r²SCAN predicts that Pd3CuAs [P21/m] has an ε′(633 nm) of -4.8 and a dielectric loss factor ε″ at 633 nm wavelength of 19.
r²SCAN gives Hf4VBi2 [I4/mcm] an ε′(633 nm) of 15 and a dielectric loss factor ε″ at 633 nm wavelength of 25.
r²SCAN predicts that Ca2ZnIn [P4/mmm] has an ε′(633 nm) of -6.9 and a dielectric loss factor ε″ at 633 nm wavelength of 11.
r²SCAN predicts that Ca2RhGa [P21/m] has an ε′(633 nm) of -2.2 and a dielectric loss factor ε″ at 633 nm wavelength of 12.
r²SCAN predicts that Mg2GaSi [Amm2] has an ε′(633 nm) of 20 and a dielectric loss factor ε″ at 633 nm wavelength of 13.
r²SCAN gives La2Cu2Al3 [C2/m] an ε′(633 nm) of -0.63 and a dielectric loss factor ε″ at 633 nm wavelength of 24.
r²SCAN predicts that La2NiAg [P4/mmm] has an ε′(633 nm) of -1.3 and a dielectric loss factor ε″ at 633 nm wavelength of 18.
r²SCAN predicts that La6RuGe2 [P-62m] has an ε′(633 nm) of 3.3 and a dielectric loss factor ε″ at 633 nm wavelength of 22.
r²SCAN gives Y2CoPd [P4/mmm] an ε′(633 nm) of 1.3 and a dielectric loss factor ε″ at 633 nm wavelength of 17.
r2SCAN+rVV10 predicts that K2CaInSb2 [Ibam] has an ε′(633 nm) of 8.0 and a dielectric loss factor ε″ at 633 nm wavelength of 8.3.
r²SCAN gives Li2AgSn [Fm-3m] an ε′(633 nm) of -2.1 and a dielectric loss factor ε″ at 633 nm wavelength of 13.
r²SCAN predicts that Y2AuZn5 [Cmcm] has an ε′(633 nm) of -13 and a dielectric loss factor ε″ at 633 nm wavelength of 13.
r2SCAN+rVV10 gives Nb2RhS6 [C2/m] an ε′(633 nm) of 11 and a dielectric loss factor ε″ at 633 nm wavelength of 8.1.
r²SCAN gives SrIrAl [P4/nmm] an ε′(633 nm) of -0.16 and a dielectric loss factor ε″ at 633 nm wavelength of 17.
r2SCAN+rVV10 gives BiSb2As [R3m] an ε′(633 nm) of 19 and a dielectric loss factor ε″ at 633 nm wavelength of 30.
r²SCAN gives Hf3InB [Pm-3m] an ε′(633 nm) of 16 and a dielectric loss factor ε″ at 633 nm wavelength of 18.
r²SCAN predicts that MgTa2Ir2 [P4/mbm] has an ε′(633 nm) of 6.5 and a dielectric loss factor ε″ at 633 nm wavelength of 24.
r2SCAN+rVV10 gives ZnIn2Bi [R3m] an ε′(633 nm) of -20 and a dielectric loss factor ε″ at 633 nm wavelength of 23.
r²SCAN predicts that Sc3RhB7 [Cmcm] has an ε′(633 nm) of 7.8 and a dielectric loss factor ε″ at 633 nm wavelength of 16.
r2SCAN+rVV10 predicts that Y5CTe5 [C2/m] has an ε′(633 nm) of 11 and a dielectric loss factor ε″ at 633 nm wavelength of 5.2.
r²SCAN predicts that α-manganese monoarsenide [P63/mmc] has an ε′(633 nm) of -6.5 and a dielectric loss factor ε″ at 633 nm wavelength of 14.
r²SCAN gives Ba2Ni2Ga [C2/c] an ε′(633 nm) of -2.2 and a dielectric loss factor ε″ at 633 nm wavelength of 16.
r²SCAN predicts that CaYZn [I4mm] has an ε′(633 nm) of -4.5 and a dielectric loss factor ε″ at 633 nm wavelength of 11.
r²SCAN predicts that Y2AuZn4Al3 [P-4m2] has an ε′(633 nm) of -0.66 and a dielectric loss factor ε″ at 633 nm wavelength of 16.